{"compound": "thulium oxyiodide", "space_group": "P4/nmm", "system": "N_O, in the growth limit that most favours this defect", "method": "r2SCAN+rVV10 with HSE06 band edges", "remark": "further charges may be stable", "defect formation energy of the +1 charge state for EF at the valence band edge [eV]": 1.96, "defect formation energy of the 0 charge state for EF at the valence band edge [eV]": 1.76, "defect formation energy of the -1 charge state for EF at the valence band edge [eV]": 2.58}
{"compound": "tricobalt boride", "space_group": "Pnma", "method": "r2SCAN meta-GGA", "slope of ln(magnetic moment) vs. ln(volume)": 1.02, "bulk modulus (K) [GPa]": 241}
{"compound": "Fe2NiPdN", "space_group": "P4/mmm", "method": "r2SCAN + spin-orbit coupling", "orbital contribution to the Ni magnetic moment with spins oriented along the c axis [μ_B]": 0.031, "orbital contribution to the N magnetic moment with spins oriented along the c axis [μ_B]": 0.002, "orbital magnetic moment of nickel with spins along the a axis [μ_B]": 0.016}
{"compound": "ScGa3Al2N6", "space_group": "C222", "method": "HSE06 hybrid DFT", "calculated band gap [eV]": 4.19}
{"compound": "Y2Zn2O5", "space_group": "R-3m", "method": "r2SCAN meta-GGA", "net magnetization [μB per atom]": 0.00}
{"compound": "LaMn6Sn4Ge2", "space_group": "P6/mmm", "method": "r2SCAN meta-GGA", "saturation magnetisation μ_0M_s [T]": 1.01, "P(EF) [%]": -31}
{"compound": "CuMg2GaSe4", "space_group": "I-42m", "system": "v_Mg, in the growth limit that most favours this defect", "method": "r2SCAN with HSE06 band edges", "remark": "further charges may be stable", "defect formation energy of the +2 charge state for EF at the valence band edge [eV]": 1.97, "defect formation energy of the -1 charge state for EF at the valence band edge [eV]": 2.01, "defect formation energy of the -2 charge state for EF at the valence band edge [eV]": 3.28}
{"compound": "Y2IrPtC", "space_group": "P4/mmm", "method": "r2SCAN meta-GGA", "carbon 2p occupation number per atom": 3.3, "centre of gravity of the occupied C 2p states with respect to the Fermi energy [eV]": -4.12}